formula  symmetry  theory  result
monoclinic PdNi5  No. 12  MACE-MPA-0 (machine-learned potential)  unit cell volume 141.1 Å³; number of atoms in the cell 12
rhombohedral Sr2ScTaO6  No. 148  HSE06 hybrid DFT  volume of the unit cell (hexagonal axes) 392.1 Å³; number of atoms in the cell 30
monoclinic Cs2Na3LiSbAs  No. 6  DFT-LDA  unit cell volume 254.1 Å³; number of atoms in the cell 8
cubic PoO2 (polonium(IV) oxide)  No. 225  r2SCAN0  volume of the conventional unit cell 157.4 Å³; number of formula units Z 4
CeFe2Rh13  R-3m  r2SCAN meta-GGA  conventional cell volume (hexagonal axes) 687.4 Å³; number of atoms in the cell 48
trigonal ordered Hg0.125Zn0.875Te  No. 156  r2SCAN meta-GGA  unit cell volume (16 atoms) 470.1 Å³
hexagonal La2NiCuAs2  No. 187  OFR2  unit cell volume (6 atoms) 123.4 Å³
hexagonal Zr3C2As  No. 194  vdW-DF3-opt1  cell volume V (Z = 2) 180.5 Å³; volume per atom 15.04 Å³
monoclinic RbLiZnBr4  No. 11  r2SCAN+rVV10  cell volume 415.9 Å³; number of formula units Z 2; volume per atom 29.71 Å³
tetragonal Ni2CuAl  No. 123  HSE03  volume of the conventional unit cell 45.30 Å³; number of formula units Z 1
tetragonal CuMnAs  No. 129  GGA-PBE  unit cell volume 87.20 Å³; number of atoms in the cell 6; volume per atom 14.53 Å³
cubic USn  No. 221  SevenNet-l3i5 (machine-learned potential)  volume of the conventional unit cell (2 atoms) 52.01 Å³
Ti2NiPtSi2  P-4m2  GGA-PBE  unit cell volume 94.74 Å³; number of atoms in the cell 6
orthorhombic LaGeNO2  No. 74  HSE06 hybrid DFT  unit cell volume (20 atoms) 228.9 Å³
MgBe3Se4  P-43m  GGA-PBEsol  unit cell volume 152.4 Å³; number of atoms in the cell 8
SrAgAuSnS4  C2  r2SCAN meta-GGA  volume of the unit cell 400.2 Å³; number of formula units Z 2
orthorhombic Sr2PdPtGe6  No. 38  MACE-MPA-0 (machine-learned potential)  unit cell volume 425.5 Å³; number of atoms in the cell 20
Mg2SnSe4  Cmc21  HSE06 hybrid DFT  unit cell volume (28 atoms) 664.3 Å³
monoclinic Li2InBiS4  No. 12  PET-MAD-S 1.6+D3(BJ) (machine-learned potential)  unit cell volume 313.8 Å³; number of formula units Z 2
cubic IrPt  No. 221  HSE12  conventional cell volume 29.57 Å³; number of formula units Z 1
KPO2F2  P21/m  GGA-PBE  cell volume V (Z = 2) 217.6 Å³; volume per atom 18.13 Å³
BiSe  P63/mmc  PBE+rVV10L  volume of the conventional unit cell (4 atoms) 110.3 Å³
triclinic C12H4I4Te2S4  No. 2  vdW-DF2  conventional cell volume (26 atoms) 566.2 Å³
cubic TaRuP  No. 216  GGA-PBEsol  conventional cell volume (Z = 4) 194.4 Å³; volume per atom 16.20 Å³